{"formula": "Ca-Mg-Au compound CaMgAu5", "sg": "I-4m2, No. 119", "xc": "r2SCAN", "mean Bader effective charge Q_B of Ca [e]": 1.49, "mean Bader effective charge Q_B of Mg [e]": 1.62, "mean Bader effective charge Q_B of Au [e]": -0.62}
{"formula": "NdB6", "sg": "Pm-3m", "xc": "r2SCAN", "unscreened Drude ħω_p [eV]": 5.95, "position of the lowest plasmon resonance [eV]": 1.97, "transparency window width above the plasmon energy [eV]": 0.29, "−ε′/ε″ (633 nm)": 0.10, "absorptance averaged over the solar spectrum in the opaque limit [%]": 41, "luminous transmittance T_lum for a 10 nm thin film [%]": 84}
{"formula": "Y4Na5Si4O16F", "sg": "I-4, No. 82", "xc": "r2SCAN", "magnetization M [μ_B/atom]": 0.00}
{"formula": "HfNiCu4", "sg": "F-43m", "xc": "r2SCAN", "calculated SOC-corrected band gap [eV]": 0.00}
{"formula": "La-Ru-Ga compound LaRuGa2", "sg": "P21/m, No. 11", "xc": "r2SCAN", "optical dielectric constant (real part, 633 nm)": 5.7, "imaginary part of the relative permittivity at 633 nm": 26}
{"formula": "C4H20MnN4Te2", "sg": "C2/c", "xc": "r2SCAN+rVV10", "mean Bader effective charge Q_B of N [e]": -1.17, "mean Bader effective charge Q_B of H [e]": 0.17, "mean Bader effective charge Q_B of Mn [e]": 1.33, "mean Bader effective charge Q_B of C [e]": 0.31, "mean Bader effective charge Q_B of Te [e]": -0.60}
{"formula": "La-Ni-Al compound La2Ni2Al", "sg": "Cmmm, No. 65", "xc": "r2SCAN", "lanthanum 5d occupation number per atom": 2.4, "centre of gravity of the occupied La 5d states with respect to the Fermi energy [eV]": -2.20, "lanthanum 4f occupation number per atom": 0.2, "centre of gravity of the occupied La 4f states with respect to the Fermi energy [eV]": -1.47, "nickel 3d occupation number per atom": 8.9, "centre of gravity of the occupied Ni 3d states with respect to the Fermi energy [eV]": -1.82}
{"formula": "CdCoAsO5H", "sg": "Pnma, No. 62", "xc": "r2SCAN+U", "r.m.s. amplitude of vibration of cadmium parallel to the a axis at 298 K [Å]": 0.119, "rms displacement of Cd along the b axis at 298 K [Å]": 0.178, "rms thermal displacement of Cd atoms parallel to c at 298 K [Å]": 0.077, "r.m.s. amplitude of vibration of cobalt parallel to the a axis at 298 K [Å]": 0.084, "rms displacement of Co along the b axis at 298 K [Å]": 0.075, "rms thermal displacement of Co atoms parallel to c at 298 K [Å]": 0.084}
{"formula": "CuKPb2S2F2", "sg": "P-4m2, No. 115", "xc": "SevenNet-0 (machine-learned potential)", "remark": "without LO-TO splitting", "highest phonon wavenumber at q = 0 (without LO–TO splitting) [cm-1]": 288}
{"formula": "potassium manganese oxide K3Mn2O8", "sg": "R-3m, No. 166", "case": "neutral O vacancy (5-fold site), 26-atom cell", "xc": "PBEsol+DMFT", "largest long-lived d-shell local moment in the paramagnetic state [μB]": 1.696, "maximum equal-time d-shell moment [μB]": 2.247}
{"formula": "ScInSe2", "sg": "R-3m", "xc": "HSE06", "calculated energy gap [eV]": 0.48}
{"formula": "Sn2GeSi5", "sg": "R3m", "xc": "PBEsol", "lowest ω_opt(Γ) (< 0 if imaginary) [cm-1]": 42.61}